{"formula": "monoclinic ZnIn2TeS3", "sg": "P2/m", "case": "temperature: 300 K", "xc": "r2SCAN+rVV10", "lattice thermal conductivity (a) [W/(m K)]": 5.2, "lattice thermal conductivity (b) [W/(m K)]": 6.2, "lattice thermal conductivity (c) [W/(m K)]": 1.6}
{"formula": "β-CdUO4", "case": "temperature: 300 K", "xc": "r2SCAN meta-GGA", "lattice thermal conductivity [W/(m K)]": 9.1, "isotopically pure lattice thermal conductivity [W/(m K)]": 9.2, "lattice thermal conductivity in 100 nm grains [W/(m K)]": 6.4, "lattice thermal diffusivity [mm²/s]": 3.8, "isochoric heat capacity [MJ/(m³ K)]": 2.38, "heat capacity weighted anharmonic linewidth percent of frequency": 2.6}